Simulation summary

Crystal & Symmetry & Method & Result \\
\hline
Mn3Cr2Sb(PO4)6 & P1 & r2SCAN+U & electron DOS effective mass 5.4 m0; electron effective density of states (Nc) at 300 K 3.2e+20 cm⁻³; spacing of the two lowest conduction bands in the spin channel of the CBM 0.11 eV; effective mass of holes 10 m0; valence-band density-of-states effective mass 8.5 m0; effective valence band density of states (300 K) 6.2e+20 cm⁻³ \\
Cr(SO$_{4}$)F & P$\bar{1}$ & r2SCAN+U & electron DOS effective mass 6.7 m0; electron effective density of states (Nc) at 300 K 4.3e+20 cm⁻³; spacing of the two lowest conduction bands in the spin channel of the CBM 0.01 eV; effective mass of holes 7.1 m0; valence-band density-of-states effective mass 10 m0; effective valence band density of states (300 K) 8e+20 cm⁻³ \\
RuSbS & P2$_{1}$/c & r²SCAN & electron DOS effective mass 2.0 m0; electron effective density of states (Nc) at 300 K 7.2e+19 cm⁻³; energy separation between the two lowest conduction bands 0.20 eV; effective mass of holes 0.90 m0; valence-band density-of-states effective mass 1.3 m0; effective valence band density of states (300 K) 3.9e+19 cm⁻³ \\
K$_{2}$Ag$_{4}$S$_{3}$ & C2/m & r²SCAN & electron DOS effective mass 0.32 m0; electron effective density of states (Nc) at 300 K 4.6e+18 cm⁻³; energy separation between the two lowest conduction bands 1.05 eV; effective mass of holes 0.46 m0; valence-band density-of-states effective mass 0.91 m0; effective valence band density of states (300 K) 2.2e+19 cm⁻³ \\
BaCr$_{2}$AsO$_{10}$ & P$\bar{1}$ & r²SCAN & electron DOS effective mass 12 m0; electron effective density of states (Nc) at 300 K 1.1e+21 cm⁻³; energy separation between the two lowest conduction bands 0.01 eV; effective mass of holes 31 m0; valence-band density-of-states effective mass 17 m0; effective valence band density of states (300 K) 1.7e+21 cm⁻³ \\
Ca$_{3}$Mg$_{2}$V$_{3}$O$_{12}$ & I4$_{1}$/acd & r2SCAN+U & electron DOS effective mass 13 m0; electron effective density of states (Nc) at 300 K 1.1e+21 cm⁻³; spacing of the two lowest conduction bands in the spin channel of the CBM 0.00 eV; spin splitting between the conduction band edges 0.01 eV; effective mass of holes 13 m0; valence-band density-of-states effective mass 4.6 m0 \\
K2YbBe2F8 & R-3m & r²SCAN & electron DOS effective mass 0.56 m0; electron effective density of states (Nc) at 300 K 1e+19 cm⁻³; energy separation between the two highest valence bands 0.00 eV \\
C$_{18}$H$_{32}$CdN$_{6}$O$_{8}$ & C2 & r2SCAN+rVV10 & electron DOS effective mass 9.2 m0; electron effective density of states (Nc) at 300 K 7e+20 cm⁻³; energy separation between the two lowest conduction bands 0.00 eV; effective mass of holes 12 m0; valence-band density-of-states effective mass 10 m0; effective valence band density of states (300 K) 7.9e+20 cm⁻³ \\
C$_{12}$H$_{30}$N$_{2}$O$_{14}$ & P$\bar{1}$ & r2SCAN+rVV10 & electron DOS effective mass 30 m0; electron effective density of states (Nc) at 300 K 4.1e+21 cm⁻³; energy separation between the two lowest conduction bands 0.00 eV; valence-band density-of-states effective mass 20 m0; effective valence band density of states (300 K) 2.2e+21 cm⁻³; energy separation between the two highest valence bands 0.08 eV \\
C$_{10}$H$_{6}$F$_{2}$N$_{4}$ & P$\bar{1}$ & r2SCAN+rVV10 & electron DOS effective mass 6.0 m0; electron effective density of states (Nc) at 300 K 3.7e+20 cm⁻³; energy separation between the two lowest conduction bands 0.25 eV; effective mass of holes 10 m0; valence-band density-of-states effective mass 8.2 m0; effective valence band density of states (300 K) 5.9e+20 cm⁻³ \\
KTlMgF$_{4}$ & I4mm & r²SCAN & electron DOS effective mass 3.1 m0; electron effective density of states (Nc) at 300 K 1.4e+20 cm⁻³; energy separation between the two lowest conduction bands 1.65 eV; effective mass of holes 1.2 m0; valence-band density-of-states effective mass 4.8 m0; effective valence band density of states (300 K) 2.6e+20 cm⁻³ \\
Rb2NiCrSe4 & Fddd & r2SCAN+rVV10 & electron DOS effective mass 13 m0; electron effective density of states (Nc) at 300 K 1.1e+21 cm⁻³; spacing of the two lowest conduction bands in the spin channel of the CBM 0.00 eV; effective mass of holes 4.2 m0; valence-band density-of-states effective mass 5.9 m0; effective valence band density of states (300 K) 3.6e+20 cm⁻³ \\